Calculated properties

formula; symmetry; case; method; formation energy [eV per atom]
LaMnNP; P4/nmm, #129; moments aligned ferromagnetically; DFT (PBEsol); -1.24
TaV2C2; Immm; -; hybrid DFT (HSE06); -0.71